Pt2CuIn [P4/mmm, no. 123] was studied in r2SCAN, where its energy above hull equals 9 meV/atom, its cohesive energy equals 4.84 eV/atom, its states at Fermi level equals 0.26 per eV per atom, its unenhanced Sommerfeld coefficient equals 2.40 mJ/(mol K²), its density equals 15.31 g/cm³ and its formation energy with spin-orbit coupling equals -0.401 eV/atom.
Within r2SCAN, U2Rh3Si5 [Ibam, no. 72] is found to have an energy above hull of 0.0 meV/atom, a cohesive energy of 5.90 eV/atom, a states at Fermi level of 0.62 per eV per atom, an unenhanced Sommerfeld coefficient of 14.6 mJ/(mol K²), a density of 9.27 g/cm³ and a formation energy with spin-orbit coupling of -0.837 eV/atom.
HfMnNi6 [P4/mmm, no. 123] was studied in r2SCAN, where its energy above hull equals 42 meV/atom, its cohesive energy equals 5.00 eV/atom, its states at Fermi level equals 0.53 per eV per atom, its unenhanced Sommerfeld coefficient equals 10.08 mJ/(mol K²), its density equals 10.17 g/cm³ and its formation energy with spin-orbit coupling equals -0.313 eV/atom.
Within r2SCAN, FeCo4Pt5 [Pmmm, no. 47] is found to have an energy above hull of 19 meV/atom, a cohesive energy of 5.38 eV/atom, a states at Fermi level of 0.64 per eV per atom, an unenhanced Sommerfeld coefficient of 15.1 mJ/(mol K²), a density of 15.61 g/cm³ and a formation energy with spin-orbit coupling of -0.173 eV/atom.
Within r2SCAN, Sc2PtGa3 [Fmmm, no. 69] is found to have an energy above hull of 61 meV/atom, a cohesive energy of 4.59 eV/atom, a states at Fermi level of 0.45 per eV per atom, an unenhanced Sommerfeld coefficient of 6.36 mJ/(mol K²), a density of 7.84 g/cm³ and a formation energy with spin-orbit coupling of -0.873 eV/atom.
Rh2Ir [I4/mmm] was studied in r2SCAN, where its energy above hull equals 7 meV/atom, its cohesive energy equals 6.02 eV/atom, its states at Fermi level equals 1.05 per eV per atom, its unenhanced Sommerfeld coefficient equals 7.44 mJ/(mol K²), its density equals 15.87 g/cm³ and its formation energy with spin-orbit coupling equals -0.028 eV/atom.
Within r2SCAN, Au2GeSb [Pmmn, no. 59] is found to have an energy above hull of 112 meV/atom, a cohesive energy of 3.24 eV/atom, a states at Fermi level of 0.40 per eV per atom, an unenhanced Sommerfeld coefficient of 3.80 mJ/(mol K²), a density of 11.25 g/cm³ and a formation energy with spin-orbit coupling of 0.068 eV/atom.
CaPd12B4 [Im-3, no. 204] was studied in r2SCAN, where its energy above hull equals 68 meV/atom, its cohesive energy equals 4.79 eV/atom, its states at Fermi level equals 0.31 per eV per atom, its unenhanced Sommerfeld coefficient equals 12.4 mJ/(mol K²) and its density equals 9.39 g/cm³.
Sr2AuIn7 [P4mm] was studied in r2SCAN, where its energy above hull equals 0.0 meV/atom, its cohesive energy equals 2.87 eV/atom, its states at Fermi level equals 0.25 per eV per atom, its unenhanced Sommerfeld coefficient equals 5.8 mJ/(mol K²), its density equals 7.07 g/cm³ and its formation energy with spin-orbit coupling equals -0.499 eV/atom.
ScNiB4 [Pbam, no. 55] was studied in r2SCAN, where its energy above hull equals 0.0 meV/atom, its cohesive energy equals 6.18 eV/atom, its states at Fermi level equals 0.30 per eV per atom, its unenhanced Sommerfeld coefficient equals 4.20 mJ/(mol K²) and its density equals 4.66 g/cm³.
CaRh2Al9 [I41/amd] was studied in r2SCAN, where its energy above hull equals 43 meV/atom, its cohesive energy equals 4.33 eV/atom, its states at Fermi level equals 0.37 per eV per atom, its unenhanced Sommerfeld coefficient equals 10.4 mJ/(mol K²) and its density equals 4.09 g/cm³.
Within r2SCAN, YFe2P2 [I4/mmm, no. 139] is found to have an energy above hull of 53 meV/atom, a cohesive energy of 4.94 eV/atom, a states at Fermi level of 0.36 per eV per atom, an unenhanced Sommerfeld coefficient of 4.20 mJ/(mol K²) and a density of 6.27 g/cm³.
Within r2SCAN, Ta4Pt2C [Fd-3m, no. 227] is found to have an energy above hull of 30 meV/atom, a cohesive energy of 7.92 eV/atom, a states at Fermi level of 0.65 per eV per atom, an unenhanced Sommerfeld coefficient of 10.71 mJ/(mol K²), a density of 17.29 g/cm³ and a formation energy with spin-orbit coupling of -0.671 eV/atom.
Within r2SCAN, LaAg3Ti4O12 [Im-3, no. 204] is found to have an energy above hull of 22 meV/atom, a cohesive energy of 5.79 eV/atom, a states at Fermi level of 0.26 per eV per atom, an unenhanced Sommerfeld coefficient of 12.2 mJ/(mol K²) and a density of 6.28 g/cm³.
EuMnTeO6 [P312, no. 149] was studied in r2SCAN+U, where its energy above hull equals 0.0 meV/atom, its states at Fermi level equals 0.35 per eV per atom, its unenhanced Sommerfeld coefficient equals 7.29 mJ/(mol K²), its density equals 6.10 g/cm³ and its formation energy with spin-orbit coupling equals -2.101 eV/atom.
Within r2SCAN, Y4NiAl12 [Im-3m] is found to have an energy above hull of 24 meV/atom, a cohesive energy of 4.28 eV/atom, a states at Fermi level of 0.28 per eV per atom, an unenhanced Sommerfeld coefficient of 11.4 mJ/(mol K²) and a density of 3.91 g/cm³.